Computed values

Crystal	Symmetry	Case	Functional	Result
Ga2AlNP2	I-4m2	-3% uniaxial strain along [001]	GGA-PBEsol	lowest optical phonon at the zone centre (negative if imaginary) 104.4 cm⁻¹; mean lattice thermal conductivity at 300 K 22.34 W/(m K); lattice thermal conductivity across the c axis at 300 K 24.96 W/(m K); mean lattice thermal conductivity at 300 K with a single isotope of each element 22.73 W/(m K)
AlCuMg2Se4	#121	-	AM05	lowest optical phonon at the zone centre (negative if imaginary) 63.29 cm⁻¹